{"compound": "Ga2Sb", "space_group": "P63/mmc, hexagonal", "system": "-1.2% uniaxial strain along [0001]", "method": "DFT (r2SCAN)", "atomic volume [Å³ per atom]": 21.9}
{"compound": "AlCuZr2", "space_group": "Amm2, orthorhombic", "method": "DFT (r2SCAN)", "ε_2 at 0.5 eV excluding the intraband (Drude) term": 55, "ε_2 at 0.75 eV excluding the intraband (Drude) term": 41, "ε_2 at 1 eV excluding the intraband (Drude) term": 33, "ε_2 at 1.25 eV excluding the intraband (Drude) term": 23, "ε_2 at 1.5 eV excluding the intraband (Drude) term": 19, "ε_2 at 2 eV excluding the intraband (Drude) term": 15}
{"compound": "InNaRbKF6", "space_group": "F-43m, cubic", "method": "r²SCAN+D3(BJ)", "remark": "doubtful: it includes the strain energy of another functional's geometry", "E_form [eV/atom]": -3.03}
{"compound": "CuLi3Cl4", "space_group": "R3m, rhombohedral", "method": "DFT (r2SCAN)", "electron effective mass m* [m_e]": 0.47}